First-principles data

HfNi3Si2 (C2/m), (11-3) surface by r2SCAN meta-GGA (remark: on (11−3), nearest to Hf and Ni) -> r2SCAN E_act for H2O_ads dissociation 0.45 eV, final-state energy for H2O dissociation onto adjacent sites (r2SCAN) -1.96 eV, energy of the H2O dissociation transition state with the r2SCAN functional -0.703 eV